Computed values

Calculations on K4Na4O2ICl3 (#38) with r²SCAN yield an average distance from Cl to the nearest atom of 2.715 Å.